Simulation summary

[r²SCAN] trigonal K2Cu9S6 in P-31m, no. 162: formation energy = -0.44 eV per atom